{"compound": "Ni4GeSi3", "space_group": "P21/m", "method": "r2SCAN", "isochoric heat capacity (50 K) [J/(mol K)]": 24.8, "isochoric heat capacity (100 K) [J/(mol K)]": 87.2, "isochoric heat capacity (200 K) [J/(mol K)]": 153.6, "isochoric heat capacity (298 K) [J/(mol K)]": 176.8, "isochoric heat capacity (600 K) [J/(mol K)]": 193.6, "isochoric heat capacity (1000 K) [J/(mol K)]": 197.6}
{"compound": "Tl4HgBr6", "space_group": "P4/mnc", "method": "r²SCAN+rVV10", "isochoric heat capacity (50 K) [J/(mol K)]": 201, "isochoric heat capacity (100 K) [J/(mol K)]": 250, "isochoric heat capacity (200 K) [J/(mol K)]": 267, "isochoric heat capacity (298 K) [J/(mol K)]": 272, "isochoric heat capacity (600 K) [J/(mol K)]": 274, "isochoric heat capacity (1000 K) [J/(mol K)]": 274}
{"compound": "Cr3Fe5", "space_group": "Cmmm", "method": "PBEsol+DMFT", "electronic heat capacity coefficient γ [mJ/(mol K²)]": 52.752}
{"compound": "V3PdPt12", "space_group": "P4/mmm", "method": "r2SCAN", "energy above hull [meV/atom]": 3, "cohesive energy [eV/atom]": 5.82, "states at Fermi level [per eV per atom]": 1.00, "unenhanced Sommerfeld coefficient [mJ/(mol K²)]": 37.8, "density [g/cm³]": 18.16, "formation energy with spin-orbit coupling [eV/atom]": -0.410}
{"compound": "compound Ni3Sn", "method": "r2SCAN", "volume change on forming from the elements [%]": -15.25, "heat of formation [kJ/mol]": -61.20, "energy above competing phases [kJ/mol]": 2.92, "Young's modulus [GPa]": 198.400, "bulk modulus [GPa]": 186.6, "shear modulus [GPa]": 75.0}
{"compound": "Mn3Pd6Zn", "space_group": "P-1", "method": "r2SCAN", "energy above hull [meV/atom]": 23, "cohesive energy [eV/atom]": 4.07, "states at Fermi level [per eV per atom]": 0.33, "unenhanced Sommerfeld coefficient [mJ/(mol K²)]": 7.7, "density [g/cm³]": 9.82}
{"compound": "Pr2SiO4(CN2)", "space_group": "P-1", "method": "r2SCAN", "vibrational entropy (50 K) [J/(mol K)]": 14, "vibrational entropy (100 K) [J/(mol K)]": 50, "vibrational entropy (200 K) [J/(mol K)]": 126, "vibrational entropy (298 K) [J/(mol K)]": 189, "vibrational entropy (600 K) [J/(mol K)]": 326, "vibrational entropy (1000 K) [J/(mol K)]": 442}
{"compound": "TaNb3Mo3Al", "space_group": "R3", "method": "PBEsol+DMFT", "electronic heat capacity coefficient γ [mJ/(mol K²)]": 13.352}